Al1 Ba2 P1 Si1 (P2<sub>1</sub>/m)
functional: PET-OMat-S (machine-learned potential)
conventional cell volume (Z = 2): 330.5 Å³

Mo2 Nb1 (P-3m1)
functional: GGA-PBE
conventional cell volume (Z = 1): 49.27 Å³

Sn4Ge3Si5 (Cm)
functional: r²SCAN
conventional cell volume (24 atoms): 645.6 Å³
volume per atom: 26.90 Å³

As1 Bi1 Ga4 In2 P3 Sb1 (C2)
functional: PET-OMAD-S (machine-learned potential)
conventional cell volume: 605.3 Å³
number of formula units Z: 2
volume per atom: 25.22 Å³

Co5 Si3 (Cmmm)
functional: r²SCAN
conventional cell volume: 164.8 Å³
number of formula units Z: 2

Mo1 O6 W1 (Fm-3m)
functional: r²SCAN
conventional cell volume: 439.2 Å³
number of formula units Z: 4

L12-ordered Fe<sub>3</sub>Pt
functional: LAK
conventional cell volume: 55.44 Å³
number of formula units Z: 1

Sc6 Si1 Zn5 (Cmmm)
functional: HISS
conventional cell volume (24 atoms): 442.1 Å³
volume per atom: 18.42 Å³

Co2 Lu1 Si2 Zr1 (P2<sub>1</sub>/m)
functional: r²SCAN
conventional cell volume: 183.7 Å³
number of formula units Z: 2

Al1 La1 Si1 (I4<sub>1</sub>md)
functional: r²SCAN
conventional cell volume (12 atoms): 275.8 Å³
volume per atom: 22.98 Å³

Cu2 Mg1 S4 Sn1 (P-3m1)
functional: AM05
conventional cell volume: 178.8 Å³
number of formula units Z: 1

I6 Sn1 Zr1 (R-3)
functional: GGA-PBEsol
conventional cell volume (hexagonal axes, 24 atoms): 926.1 Å³
volume per atom: 38.59 Å³

Ge1 Pd2 Si1 (Pmc2<sub>1</sub>)
functional: r²SCAN+rVV10
conventional cell volume: 122.3 Å³
number of formula units Z: 2
volume per atom: 15.29 Å³

N3 Si2 Y1 (P2<sub>1</sub>/c)
functional: r²SCAN
conventional cell volume: 306.5 Å³
number of formula units Z: 4

B2 F10 Li1 Na3 (C2/m)
functional: GGA-PBEsol
conventional cell volume: 408.2 Å³
number of formula units Z: 2

Cu2 Ga1 S4 Tl1 (I-4)
functional: GGA-PBE
conventional cell volume: 337.0 Å³
number of atoms in the cell: 16

Li1 Rb1 Se1 (P4/nmm)
functional: PET-MAD-S 1.6 (machine-learned potential)
conventional cell volume: 159.4 Å³
number of formula units Z: 2

Ta3NbTi2C6 (Pm)
functional: GGA-PBE
conventional cell volume (12 atoms): 130.9 Å³

CsCuMo3O10 (Pnma)
functional: r²SCAN+U
conventional cell volume: 870.6 Å³
number of atoms in the cell: 60

MgIrSn2 (Cmcm)
functional: PET-OMat-S (machine-learned potential)
conventional cell volume: 334.4 Å³
number of formula units Z: 4

Ge1 P4 Pb2 Sn1 (I-4)
functional: optB88-vdW
conventional cell volume: 431.2 Å³
number of formula units Z: 2
volume per atom: 26.95 Å³

C<sub>2</sub>H<sub>6</sub>Zn (P2<sub>1</sub>/c)
functional: r²SCAN+D3(BJ)
conventional cell volume: 332.8 Å³
number of atoms in the cell: 36

VTiSi2 (Pmmm)
functional: PET-OMat-S (machine-learned potential)
conventional cell volume (Z = 1): 55.23 Å³

Co1 In1 O6 Sr3 (R-3c)
functional: r²SCAN+U
conventional cell volume (hexagonal axes): 881.1 Å³
number of formula units Z: 6

Ca1 Ga1 Li2 (Fm-3m)
functional: GGA-PBEsol
conventional cell volume (Z = 4): 308.5 Å³

Nd1 O3 V1 (Pm-3m)
functional: GGA-PBEsol
conventional cell volume (Z = 1): 55.06 Å³

Cs2 F5 Mn1 (Cmc2<sub>1</sub>)
functional: r²SCAN+U+rVV10
conventional cell volume (Z = 4): 671.0 Å³
volume per atom: 20.97 Å³

Al1 Co1 O3 (R-3)
functional: HSE
conventional cell volume (hexagonal axes, 30 atoms): 253.8 Å³

Cd1 Hg1 Te2 (R3m)
functional: r²SCAN+rVV10
conventional cell volume (hexagonal axes): 416.0 Å³
number of atoms in the cell: 12
volume per atom: 34.67 Å³

Al6 As1 N5 (R3)
functional: HSE
conventional cell volume (hexagonal axes): 429.8 Å³
number of atoms in the cell: 36

Co1 Cs1 Mn2 O6 (C2/m)
functional: r²SCAN+U
conventional cell volume: 298.2 Å³
number of formula units Z: 2

Mo1 Si8 Ti4 W3 (Pm)
functional: DFT-LDA
conventional cell volume (16 atoms): 222.3 Å³